crystal	symmetry	system	functional	mean lattice thermal conductivity at 300 K by the Boltzmann equation in r2SCAN+U, with one element's mass changed [W/(m K)]	lattice thermal conductivity in its best direction at 300 K by the Boltzmann equation in r2SCAN+U, with one element's mass changed [W/(m K)]	lattice thermal conductivity in its worst direction at 300 K by the Boltzmann equation in r2SCAN+U, with one element's mass changed [W/(m K)]	ratio of the best direction's lattice thermal conductivity to the worst's at 300 K by the Boltzmann equation in r2SCAN+U, with one element's mass changed	mean lattice thermal conductivity with one isotope of each element at 300 K by the Boltzmann equation in r2SCAN+U, with one element's mass changed [W/(m K)]	mean width of the phonons, as a share of their frequency, at 300 K by the Boltzmann equation in r2SCAN+U, with one element's mass changed [%]
CuRhO2	P63/mmc	temperature: 300, mass of: Rh, mass: 45.0	Boltzmann equation in r2SCAN+U, with Rh's mass set to 45	82.90	84.69	79.31	1.07	86.29	0.52